Computed values

Task: estimate the r2SCAN result for ordered ZrGe$_{0.5}$Si$_{0.5}$ in No. 11.
Answer: nearest-neighbour Si–Si distance 2.48 angstrom, nearest-neighbour Ge–Ge distance 2.62 angstrom and NN Zr–Si separation 2.73 angstrom

Q: What does r2SCAN give for K2TaNbO6 in P4mm?
A: The NN Nb–O separation is 1.86 angstrom, the NN Ta–O separation is 1.91 angstrom and the NN K–O separation is 2.79 angstrom.

Q: What does r2SCAN+rVV10 give for TlBiI$_4$ in No. 15?
A: The NN Bi–I separation is 3.02 angstrom and the NN Tl–I separation is 3.39 angstrom.

Q: What does r2SCAN+rVV10 give for FrSn$_2$Cl$_5$ in No. 140?
A: The NN Sn–Cl separation is 2.58 angstrom and the NN Fr–Cl separation is 3.59 angstrom.

Task: estimate the r2SCAN result for Y$_5$Pt$_2$Ag in No. 140.
Answer: NN Y–Pt separation 2.90 angstrom and NN Y–Ag separation 3.29 angstrom

Task: estimate the r2SCAN result for HfVRh$_4$Zn$_2$ in No. 123.
Answer: NN Rh–Zn separation 2.59 angstrom, NN V–Rh separation 2.59 angstrom and NN Hf–Rh separation 2.70 angstrom

Task: estimate the r2SCAN+rVV10 result for Cs$_2$SiOSe$_2$ in No. 12.
Answer: NN Si–O separation 1.71 angstrom, NN Si–Se separation 2.21 angstrom, NN Cs–Se separation 3.55 angstrom and NN Cs–O separation 3.56 angstrom

Task: estimate the r2SCAN result for Nb$_2$MnFe in No. 225.
Answer: NN Nb–Fe separation 2.65 angstrom and NN Nb–Mn separation 2.65 angstrom

Q: What does r2SCAN+U give for Pb$_2$V$_3$O$_9$ in No. 9?
A: The NN V–O separation is 1.65 angstrom and the NN Pb–O separation is 2.39 angstrom.

Q: What does r2SCAN give for Li$_2$Si$_2$O$_5$ in No. 37?
A: The NN Si–O separation is 1.58 angstrom and the NN Li–O separation is 1.93 angstrom.

Task: estimate the r2SCAN+rVV10 result for Hg3UTe2Cl6 in P2_1/c, monoclinic.
Answer: NN U–Cl separation 2.62 angstrom and NN Hg–Te separation 2.69 angstrom

Q: What does r2SCAN+rVV10 give for Rb$_3$As$_2$Cl$_9$ in No. 164?
A: The NN As–Cl separation is 2.34 angstrom and the NN Rb–Cl separation is 3.50 angstrom.

Task: estimate the r2SCAN+U result for SrZnCoF$_6$ in No. 163.
Answer: NN Zn–F separation 2.03 angstrom, NN Co–F separation 2.04 angstrom and NN Sr–F separation 2.44 angstrom

Task: estimate the r2SCAN+rVV10 result for Tb6IrI10 (terbium iridium iodide) in P-1, triclinic.
Answer: NN Tb–Ir separation 2.63 angstrom and NN Tb–I separation 3.03 angstrom

Task: estimate the r2SCAN result for Rh$_6$Al$_5$Si in No. 71.
Answer: NN Rh–Si separation 2.53 angstrom and NN Rh–Al separation 2.56 angstrom

Task: estimate the r2SCAN+U+rVV10 result for C$_3$H$_4$FeO$_5$ in No. 7.
Answer: NN H–O separation 0.97 angstrom, NN H–C separation 1.09 angstrom, NN C–O separation 1.24 angstrom and NN Fe–O separation 2.10 angstrom

Q: What does r2SCAN+rVV10 give for SrCoP in No. 129?
A: The NN Co–P separation is 2.21 angstrom and the NN Sr–P separation is 3.09 angstrom.

Q: What does r2SCAN give for Ba$_2$MgSn$_3$ in No. 8?
A: The NN Mg–Sn separation is 2.79 angstrom, the nearest-neighbour Sn–Sn distance is 2.91 angstrom and the NN Ba–Sn separation is 3.48 angstrom.

Q: What does r2SCAN+rVV10 give for La$_2$CdCl$_8$ in No. 12?
A: The NN Cd–Cl separation is 2.65 angstrom and the NN La–Cl separation is 2.77 angstrom.

Q: What does r2SCAN give for Ba$_2$Pt$_3$CuZn$_4$ in No. 115?
A: The NN Cu–Zn separation is 2.55 angstrom, the NN Pt–Zn separation is 2.55 angstrom and the NN Ba–Pt separation is 3.38 angstrom.

Q: What does r2SCAN+U give for Ca$_2$TaWO$_6$ in No. 14?
A: The NN Ta–O separation is 1.98 angstrom, the NN W–O separation is 2.11 angstrom and the NN Ca–O separation is 2.32 angstrom.

Q: What does r2SCAN+rVV10 give for CsNaThI$_6$ in No. 163?
A: The NN Th–I separation is 3.08 angstrom, the NN Na–I separation is 3.18 angstrom and the NN Cs–I separation is 3.75 angstrom.

Task: estimate the r2SCAN result for HfMoC$_2$ in No. 160.
Answer: NN Mo–C separation 2.18 angstrom and NN Hf–C separation 2.23 angstrom

Task: estimate the r2SCAN result for MgIn$_2$O$_4$ in No. 8.
Answer: NN Mg–O separation 2.01 angstrom and NN In–O separation 2.05 angstrom